compound & symmetry & functional & result \\
\hline
rhombohedral In$_{2}$SbP & R3m & DFT-r2SCAN & conventional cell volume (hexagonal axes) 363.8 Å³; number of formula units Z 3; volume per atom 30.32 Å³ \\
trigonal HfSi$_{5}$C$_{6}$ & P3m1 & PET-MAD-S 1.6 (machine-learned potential) & unit cell volume 135.0 Å³; number of formula units Z 1 \\
tetragonal OsO$_{2}$ (osmium dioxide) & P4$_{2}$/mnm & DFT-PBEsol & conventional cell volume 63.82 Å³; number of formula units Z 2; volume per atom 10.64 Å³ \\
monoclinic ZnInGeAs$_{3}$ & Cm & MACE-MPA-0 (machine-learned potential) & volume of the conventional unit cell (12 atoms) 307.4 Å³; volume per atom 25.61 Å³ \\
2H-YCuO$_{2}$ & P6$_{3}$/mmc & MS-B86bl & volume of the conventional unit cell (8 atoms) 125.4 Å³ \\
orthorhombic Mn$_{3}$O$_{4}$F$_{2}$ & Pnnm & PBE+U & unit cell volume (Z = 2) 199.3 Å³ \\
gamma-chromium oxide hydroxide & Cmc2$_{1}$ & r2SCAN+rVV10 & unit-cell volume 139.2 Å³; number of formula units Z 4 \\
trigonal Cs$_{3}$Tl$_{2}$NpBr$_{9}$ & P$\bar{3}$m1 & r2SCAN+rVV10 & volume of the conventional unit cell (15 atoms) 644.4 Å³ \\
cubic KCaI$_{3}$ (potassium calcium iodide) & Pm$\bar{3}$m & DFT-PBEsol & unit-cell volume 222.5 Å³; number of atoms in the cell 5; volume per atom 44.50 Å³ \\
monoclinic PbCdHgSeTe$_{2}$ & Cm & DFT-r2SCAN & unit cell volume 811.1 Å³; number of atoms in the cell 24; volume per atom 33.80 Å³ \\
tetragonal Na$_{18}$Ca$_{2}$Mg$_{20}$RhBi$_{19}$ & P4 & r2SCAN+rVV10 & volume of the unit cell 1686 Å³; number of formula units Z 1 \\
monoclinic TeSe$_{2}$ & C2 & r2SCAN+rVV10 & cell volume (Z = 2) 172.9 Å³ \\
tetragonal Li$_{4}$AsI & I4/mmm & PET-OMAD-S (machine-learned potential) & unit-cell volume 263.0 Å³; number of atoms in the cell 12 \\
MgLaPt2Al2 & P-3m1 & MACE-MPA-0 (machine-learned potential) & unit cell volume 120.2 Å³; number of formula units Z 1 \\
AgGaGeSe4 & I-4 & DFT-HSE06 & conventional cell volume (Z = 2) 361.0 Å³; volume per atom 25.79 Å³ \\
Zr2NiGa3 & R-3m & DFT-HSE06 & cell volume V (hexagonal axes, 18 atoms) 291.0 Å³ \\
hexagonal Ti$_{6}$Cd$_{2}$P & P$\bar{6}$2m & PET-OMat-S (machine-learned potential) & unit cell volume 158.4 Å³; number of atoms in the cell 9 \\
alpha-aluminium arsenate & - & DFT-PBE & conventional cell volume 262.4 Å³; number of formula units Z 3 \\
cubic K$_{4}$I$_{3}$Br & Pm$\bar{3}$m & r2SCAN+rVV10 & conventional cell volume 329.7 Å³; number of formula units Z 1; volume per atom 41.21 Å³ \\
tetragonal BaMg$_{2}$Si$_{2}$ & I4/mmm & PET-OMAD-S (machine-learned potential) & unit-cell volume (10 atoms) 232.5 Å³ \\
monoclinic Rb$_{3}$Mn$_{2}$Cl$_{9}$ & C2/c & r2SCAN+U+rVV10 & unit cell volume 1468 Å³; number of atoms in the cell 56; volume per atom 26.21 Å³ \\
HfZrPt2Pd4 & P4/mmm & SevenNet-0 (machine-learned potential) & volume of the unit cell 131.3 Å³; number of formula units Z 1 \\
orthorhombic C$_{3}$Si$_{7}$ & Imm2 & DFT (LDA) & cell volume V (Z = 2) 275.9 Å³ \\
Heusler VFe$_{2}$Al & - & PET-OMat-S (machine-learned potential) & cell volume 185.4 Å³; number of atoms in the cell 16 \\